## PbInScI6 [P312, No. 149]
PET-OMat-S (machine-learned potential) results
unit cell volume: 413.0 Å³
number of atoms in the cell: 9

## Al5Co2 [C2/m, No. 12]
rVV10 results
unit cell volume (Z = 2): 187.3 Å³

## NbAs2 [C2/m]
r2SCANh+SOC results
cell volume V: 216.4 Å³
number of atoms in the cell: 12

## TiPbI6 [P-3m1, No. 164]
r2SCAN+rVV10 results
unit cell volume (32 atoms): 1422 Å³
volume per atom: 44.43 Å³